First-principles data

compound & symmetry & method & result \\
\hline
HfSnGe₂Si₂N₈ & P1 & PBEsol & volume of the conventional unit cell (14 atoms) 163.1 Å³ \\
P₂Se₃ & R3̄m & PBE+D3 & volume of the conventional unit cell (hexagonal axes, Z = 3) 317.2 Å³ \\